DFT results

triclinic barium niobium fluoride BaNbF6 (space group P-1) / r2SCAN / formation energy -3.67 eV per atom
orthorhombic niobium germanide NbGe3 (space group F222) / r2SCAN / V/N 16.9 Å³ per atom
monoclinic NaLuAs2O7 (space group C2), fixed NaScAs2O7 cell / HSE06+BSE (remark: doubtful) / binding energy Eb of the lowest-energy direct exciton 0.790 eV / EX (lowest bright state) 5.082 eV / n(589 nm) with excitonic effects 1.838
PuFeC2 (space group P4/nmm) / r2SCAN / imaginary part of the interband dielectric function at 3 eV 13 / imaginary part of the interband dielectric function at 5 eV 6.1